DFT results

Zr3O [R-3c, No. 167]
functional: DFT (r2SCAN)
electronic DOS at the Fermi energy: 0.34 per eV per atom

Sr2La2CoFeO8 [Pm, No. 6]
functional: r2SCAN+U
remark: has imaginary modes
min. phonon freq. (imag. as negative): -41 cm-1
maximum phonon wavenumber: 720 cm-1
zone-center wavenumber νLO of the highest longitudinal mode: 687 cm-1